Computed values

| Compound | Functional | Remark | Result |
|---|---|---|---|
| Si1−xGex (x = 0.90625)/GaAs heterostructure, strained to GaAs (110) | HSE06 + spin-orbit coupling | this method failed a lab check: barrier for electrons | electron barrier from the first layer into the second 0.027 eV |
| Zn0.0625Cd0.9375Se/Zn0.25Mg0.75Se on Zn0.375Cd0.625Se(001) | HSE06 + spin-orbit coupling | - | electron barrier from the first layer into the second 1.05 eV; hole barrier from the first layer into the second 0.628 eV; calculated first layer's gap 1.38 eV; calculated second layer's gap 3.05 eV |
| GaN/AlxGa1−xN (x = 0.1875) heterostructure, strained to GaN (10−10) | HSE06 + spin-orbit coupling | - | electron barrier from the first layer into the second 0.183 eV; calculated first layer's gap 3.22 eV; calculated second layer's gap 3.50 eV |
| In0.875Al0.125As0.8125Sb0.1875/In0.3125Al0.6875As0.5Sb0.5 heterostructure, strained to GaSb (001) | HSE06 + spin-orbit coupling | - | electron barrier from the first layer into the second 0.906 eV; hole barrier from the first layer into the second 0.010 eV; calculated first layer's gap 0.362 eV; calculated second layer's gap 1.278 eV |
| GaAs1−xSbx (x = 0.5)/AlAs heterostructure, strained to AlAs0.99Sb0.01 (110) | HSE06 + spin-orbit coupling | - | electron barrier from the first layer into the second 0.0549 eV; hole barrier from the first layer into the second 1.24 eV; calculated first layer's gap 0.698 eV; calculated second layer's gap 1.99 eV |
| InxGa1−xAs (x = 0.4375)/In0.4375Al0.5Ga0.0625As heterostructure, strained to In0.4375Ga0.5625As (001) | HSE06 + spin-orbit coupling | - | electron barrier from the first layer into the second 0.480 eV; hole barrier from the first layer into the second 0.272 eV; calculated first layer's gap 0.710 eV; calculated second layer's gap 1.46 eV |
| InAs/AlxGa1−xSb (x = 0.125) heterostructure, strained to InAs (001) | HSE06 + spin-orbit coupling | - | electron barrier from the first layer into the second 0.989 eV; hole barrier from the first layer into the second -0.555 eV; calculated first layer's gap 0.300 eV; calculated second layer's gap 0.733 eV |
| In0.5Al0.125Ga0.375As/In0.25Al0.75As0.875Sb0.125 heterostructure, strained to InP (001) | HSE06 + spin-orbit coupling | - | electron barrier from the first layer into the second 0.718 eV; hole barrier from the first layer into the second 0.113 eV; calculated first layer's gap 0.825 eV; calculated second layer's gap 1.66 eV |
| Al0.1875Ga0.8125As0.3125P0.6875/GaP heterostructure, strained to GaP (001) | HSE06 + spin-orbit coupling | - | electron barrier from the first layer into the second 0.105 eV; hole barrier from the first layer into the second 0.154 eV; calculated first layer's gap 1.959 eV; calculated second layer's gap 2.218 eV |
| β-(AlxGa1−x)2O3 (x = 0.125)/β-AlxIn1−xGaO3 (x = 0.75) heterostructure, strained to β-Al0.25Ga1.75O3 (010) | a dielectric-dependent hybrid + spin-orbit coupling | - | electron barrier from the first layer into the second 0.250 eV; calculated first layer's gap 5.310 eV; calculated second layer's gap 5.584 eV |
| β-(AlxGa1−x)2O3 (x = 0.125)/β-(AlxGa1−x)2O3 (x = 0.75) heterostructure, strained to β-Al0.25Ga1.75O3 (010) | a dielectric-dependent hybrid + spin-orbit coupling | - | electron barrier from the first layer into the second 1.218 eV; calculated first layer's gap 5.310 eV; calculated second layer's gap 6.705 eV |
| In0.1875Ga0.8125As/In0.4375Al0.5625P on GaAs(001) | HSE06 + spin-orbit coupling | - | electron barrier from the first layer into the second 0.259 eV; hole barrier from the first layer into the second 0.883 eV; calculated first layer's gap 1.03 eV; calculated second layer's gap 2.18 eV |
| ZnSe/Si0.03125Ge0.90625Sn0.0625 heterostructure, strained to Ge (110) | HSE06 + spin-orbit coupling | this method failed a lab check: barrier for electrons | electron barrier from the first layer into the second -0.133 eV |
| MgxZn1−xO (x = 0.1875)/MgxZn1−xO (x = 0.0625) heterostructure, strained to GaN (10−10) | HSE06 + spin-orbit coupling | - | electron barrier from the first layer into the second -0.150 eV; calculated first layer's gap 2.847 eV; calculated second layer's gap 2.605 eV |
| InxGa1−xAs (x = 0.3125)/InxAl1−xAs (x = 0.25) heterostructure, strained to In0.9375Ga0.0625P (001) | HSE06 + spin-orbit coupling | - | electron barrier from the first layer into the second 0.756 eV; hole barrier from the first layer into the second 0.392 eV; calculated first layer's gap 0.651 eV; calculated second layer's gap 1.798 eV |
| Hg0.5625Zn0.375Mg0.0625S0.625Se0.125Te0.25/CdxMg1−xSe (x = 0.0625) heterostructure, strained to InP (001) | HSE06 + spin-orbit coupling | - | electron barrier from the first layer into the second 1.334 eV; hole barrier from the first layer into the second 1.103 eV; calculated first layer's gap 0.885 eV; calculated second layer's gap 3.323 eV |
| InxAl1−xP (x = 0.875)/InxGa1−xP (x = 0.75) heterostructure, strained to InP (110) | HSE06 + spin-orbit coupling | - | electron barrier from the first layer into the second -0.170 eV; hole barrier from the first layer into the second -0.105 eV; calculated first layer's gap 1.537 eV; calculated second layer's gap 1.262 eV |
| Ge1−xSnx (x = 0.125)/Si1−xSnx (x = 0.125) heterostructure, strained to Ge (110) | HSE06 + spin-orbit coupling | - | electron barrier from the first layer into the second -0.115 eV; hole barrier from the first layer into the second 0.667 eV; calculated first layer's gap 0.266 eV; calculated second layer's gap 0.817 eV |
| AlxGa1−xSb (x = 0.4375)/AlSb heterostructure, strained to GaSb (001) | HSE06 + spin-orbit coupling | - | electron barrier from the first layer into the second 0.081 eV; hole barrier from the first layer into the second 0.255 eV; calculated first layer's gap 1.120 eV; calculated second layer's gap 1.456 eV |
| AlAs0.8125Sb0.1875/Al0.5Ga0.5As on In0.4375Al0.5625P(001) | HSE06 + spin-orbit coupling | - | electron barrier from the first layer into the second 0.315 eV; hole barrier from the first layer into the second 0.106 eV; calculated first layer's gap 1.530 eV; calculated second layer's gap 1.951 eV |
| Al0.8125Ga0.1875P/GaAs0.375P0.625 on GaP(001) | HSE06 + spin-orbit coupling | - | electron barrier from the first layer into the second 0.479 eV; hole barrier from the first layer into the second -0.798 eV; calculated first layer's gap 2.208 eV; calculated second layer's gap 1.890 eV |
| Al0.8125Ga0.1875As0.0625Sb0.9375/InAs heterostructure, strained to GaSb (001) | HSE06 + spin-orbit coupling | - | electron barrier from the first layer into the second -1.402 eV; hole barrier from the first layer into the second 0.233 eV; calculated first layer's gap 1.432 eV; calculated second layer's gap 0.263 eV |
| PbHfxTi1−xO3 (x = 0.75)/Ba0.5Ca0.5Hf0.25Sn0.75O3 heterostructure, strained to PbHf0.75Ti0.25O3 (001) | a dielectric-dependent hybrid + spin-orbit coupling | this method failed a lab check: barrier for electrons | electron barrier from the first layer into the second 0.149 eV |
| Si/Si1−xGex (x = 0.46875) heterostructure, strained to Si (001) | HSE06 + spin-orbit coupling | - | electron barrier from the first layer into the second 0.165 eV; hole barrier from the first layer into the second -0.489 eV; calculated first layer's gap 1.123 eV; calculated second layer's gap 0.799 eV |